1. AuMgRbTe₂ (space group No. 67): r2SCAN+rVV10 (remark: has imaginary modes) largest imaginary phonon frequency -11 1/cm, maximum phonon frequency 300 1/cm
2. Bi₃NbO₇ (space group No. 20): r2SCAN meta-GGA (remark: has imaginary modes) largest imaginary phonon frequency -154 1/cm, maximum phonon frequency 829 1/cm, frequency of the highest longitudinal optical (LO) mode at the Γ point 829 1/cm
3. CaCl₅KMn (space group No. 15): r2SCAN+U+rVV10 (remark: has imaginary modes) largest imaginary phonon frequency -36 1/cm, maximum phonon frequency 346 1/cm, frequency of the highest longitudinal optical (LO) mode at the Γ point 346 1/cm
4. ordered Ga₀.₅Al₀.₅Se (space group No. 140): r2SCAN meta-GGA (remark: has imaginary modes) largest imaginary phonon frequency -60 1/cm, maximum phonon frequency 422 1/cm
5. MoO₈V₂ (space group No. 8): r2SCAN+rVV10 (remark: has imaginary modes) largest imaginary phonon frequency -120 1/cm, maximum phonon frequency 1092 1/cm, frequency of the highest longitudinal optical (LO) mode at the Γ point 1083 1/cm